Cu1 In2 Pd2 (P-3m1); MACE-MPA-0 (machine-learned potential); volume of the conventional unit cell (5 atoms): 94.33 Å³
Pb4 S2 Se1 Te1 (P3m1); r2SCAN; unit-cell volume: 297.4 Å³; number of formula units Z: 1
Cd2 Mg1 S5 Zn2 (R3m); PET-OMat-S (machine-learned potential); unit cell volume (hexagonal axes, 30 atoms): 693.0 Å³; volume per atom: 23.10 Å³
Cu2 O5 Pb4 (C2/c); r2SCAN+U; cell volume V: 814.4 Å³; number of atoms in the cell: 44
Sc1 Se2 Tl1 (P6<sub>3</sub>/mmc); r2SCAN; cell volume (Z = 2): 211.2 Å³
Th2N2S (P-3m1); HSE06; conventional cell volume: 96.00 Å³; number of formula units Z: 1
Cu5 S4 Se1 (C2/m); r2SCAN+rVV10; conventional cell volume: 2076 Å³; number of formula units Z: 12; volume per atom: 17.30 Å³
Al2 As2 Cs2 S1 (C2/m); TM; conventional cell volume: 401.2 Å³; number of atoms in the cell: 14; volume per atom: 28.66 Å³
europium(II) hydride (P4<sub>2</sub>/mnm); MACE-MPA-0 (machine-learned potential); unit cell volume: 104.0 Å³; number of atoms in the cell: 6
Am(OH)2Cl (P21/m); r2SCAN; cell volume V: 150.1 Å³; number of atoms in the cell: 12; volume per atom: 12.51 Å³
Hf1 N4 Sc4 (R-3m); r2SCAN+rVV10; unit-cell volume (hexagonal axes, 27 atoms): 346.7 Å³
B2 Be1 N2 (P3m1); HSE06; volume of the unit cell: 31.95 Å³; number of formula units Z: 1; volume per atom: 6.390 Å³